Compound  Space group  Method  DOS at E$_F$ [per eV per atom]
cubic lutetium dihydride  -  r²SCAN  0.18
Ru$_3$Zr$_5$  P4/mmm  r²SCAN  0.65
Ni$_{13}$Mg$_2$Ca$_3$  R-3m  r²SCAN  0.71
Ga$_4$Cu$_2$Ca$_3$  C2/m  r²SCAN  0.42
LiHg2I  Cmcm  r2SCAN+rVV10  0.096
Rh$_4$Ni$_5$V$_4$  I4/m  r²SCAN  0.99
ZnSr$_3$Ba  C2/m  r²SCAN  0.72
Ta$_2$BAs  P6$_3$/mmc  r²SCAN  0.20